Simulation summary

Sn₅PtCa₃ in P6̄2m | r2SCAN meta-GGA | mean atoms-in-molecules (AIM) basin volume for Ca: 15.0 Å^3 | mean atoms-in-molecules (AIM) basin volume for Pt: 27.5 Å^3 | mean atoms-in-molecules (AIM) basin volume for Sn: 32.5 Å^3